Computed values

DFT-HSE06 predicts that ScInO3 in R3c has a computed band gap of 4.5 eV.
r2SCAN+rVV10 predicts that a Mg(OH)$_{2}$/SnS$_{2}$ van der Waals heterostructure (remark: unreliable, as it has next to no gap) has a binding energy of 12.6 meV/Å² and a spacing of 2.50 Å.
r2SCAN+U gives Al$_{2}$CuSi$_{2}$O$_{7}$F$_{2}$ in Pnma a largest spin moment within a sphere of 0.74 μB and a best other order less best altermagnet of 0.0 meV per magnetic atom.
DFT-r2SCAN predicts that Ga$_{2}$Cu$_{3}$La in P6$_{3}$/mmc has a permittivity at 633 nm (ε1) of -4.0 and a permittivity at 633 nm (ε2) of 18.
DFT-r2SCAN predicts that AlB2-type TiB2 in P6/mmm has a density of 4.52 g/cm³, a cohesive energy of 6.80 eV/atom and a states at Fermi level of 0.128 per eV per atom. As measured, it has a density of 4.5 g/cm³ (pore-free) and a cohesive energy of 6.53 eV per atom (hexagonal, atomization energy from thermochemical data at 298 K).
DFT-r2SCAN predicts that Rh$_{2}$LaSi$_{2}$ in P4/nmm has a reflectance (450 nm) of 44 %, a reflectance (550 nm) of 43 %, a reflectance (633 nm) of 52 % and a reflectance (650 nm) of 53 %.
DFT-r2SCAN gives ZrLaSbO$_{6}$ in P312 a rms displacement along one axis at 0 K (La) of 0.036 Å, a rms displacement along one axis at 0 K (Zr) of 0.035 Å, a rms displacement along one axis at 0 K (Sb) of 0.031 Å and a rms displacement along one axis at 0 K (O) of 0.057 Å.
r2SCAN with spin–orbit coupling predicts that electron carriers in MoWSeS$_{3}$ in P3m1 (remark: The undoped crystal's own electrons and holes change the coefficient by 10 μV/K or more up to 10¹⁸ per cm³ at 900 K, and the second set's often at heavier doping and lower temperature too. Those values hang on the gap, and on giving electrons and holes the same relaxation time. r2SCAN usually makes a gap too narrow. HSE06 gives these bands a gap of 1.08 eV) has a Seebeck coefficient at 900 K (doping 1e+18 per cm³) of -301 μV/K, a Seebeck coefficient at 900 K (doping 1e+19 per cm³) of -419 μV/K, a Seebeck coefficient at 900 K (doping 1e+20 per cm³) of -242 μV/K and a Seebeck coefficient at 900 K (doping 1e+21 per cm³) of -126 μV/K.